Calculated properties

Calculations on LuCoTeO6 (P312) with HSE06 yield a magnetic moment per formula unit of 0.00 μB. Calculations on As4S4·2H2O (P1) with r2SCAN+D4 yield a total magnetic moment of 0.00 μB per formula unit. Calculations on orthorhombic Y₂Ir₂Co (Immm, #71) with TPSS (remark: other calculations of this phase find no net moment) yield a magnetic moment of 1.62 μB/formula unit. Calculations on Eu(OH)2Br (P21/m) with r2SCAN+rVV10 yield a magnetic moment of 6.01 μB/formula unit. With r2SCAN+D4, we obtain for hexagonal AlCl₃O₃ (P6₃/m, #176) a net magnetic moment of 0.00 μB/formula unit. Calculations on trigonal CuGaAl₂O₅ (P3m1, #156) with r²SCAN yield a total spin moment of 0.00 μB per formula unit. With r2SCAN+rVV10, we obtain for triclinic TiGeNbTe₄ (P1, #1) a magnetic moment of 0.00 μB/formula unit. Calculations on trigonal MgCu₃O₄ (P3m1, #156) with PW91 (remark: doubtful) yield a net magnetic moment of 0.00 μB per formula unit. Calculations on cubic Bi₂CdSe₄ (Fd-3m, #227) with r2SCAN+rVV10 yield a magnetic moment of 0.00 μB/formula unit. With r2SCAN+U, we obtain for tetragonal Li₂FeF₄ (P4₁, #76) (remark: the magnetic order is undecided) a magnetic moment per formula unit of 4.00 μB. Calculations on hexagonal YbAuBi (P6₃mc, #186) with r²SCAN yield a total spin moment per formula unit of 0.00 μB. Calculations on tetragonal SrPtSi₃ (I4mm, #107) with r2SCAN+rVV10 yield a magnetic moment per formula unit of 0.00 μB. Calculations on orthorhombic WCrO₄ (Immm, #71) with PBEsol yield a net magnetic moment of 0.00 μB per formula unit. With r2SCAN+rVV10, we obtain for tetragonal Zn₂SnO₄ (I-42d, #122) a net moment of 0.00 μB/formula unit. Calculations on monoclinic BiZnAsBr₂ (Pm, #6) with r2SCAN+D4 yield a total magnetic moment of 0.00 μB per formula unit. Calculations on Hf9Zr12N22 (P-3m1) with r²SCAN yield a magnetic moment of 0.00 μB per formula unit. With r2SCAN+U, we obtain for Sr4Mg4HgCo3(PO4)8 (P1) (remark: the magnetic order is undecided) a magnetic moment of 3.00 μB per formula unit. With r²SCAN, we obtain for CoPd (Pm-3m) a magnetic moment of 0.00 μB per formula unit. With r2SCAN+rVV10, we obtain for hexagonal CuHfTa₂S₆ (P6₃/mcm, #193) a net magnetic moment of 1.12 μB per formula unit. Calculations on cubic Cs₂NaTbCl₆ (Fm-3m, #225) with r²SCAN (remark: other calculations of this phase find no net moment) yield a total magnetic moment per formula unit of 6.0 μB. With r2SCAN+U, we obtain for hexagonal CsCoBr₃ (P6₃/mmc, #194) a total magnetization per formula unit of 0.00 μB. With r2SCAN+U, we obtain for monoclinic ZnCoP₂O₇ (P2₁/c, #14) a total spin moment of 0.00 μB/formula unit. With HSE06, we obtain for rhombohedral CaCdO₂ (R-3m, #166) a magnetic moment per formula unit of 0.00 μB. Calculations on tetragonal LaRhC (P4₂/mmc, #131) with r²SCAN yield a net magnetic moment of 0.00 μB per formula unit.